Computed values

Formula, Space group, Method, Unit cell volume [Å³], Number of formula units Z, Volume per atom [Å³]
CsBa2SnS4Cl, P2_1/c, r2SCAN+rVV10, 1104, 4, 30.68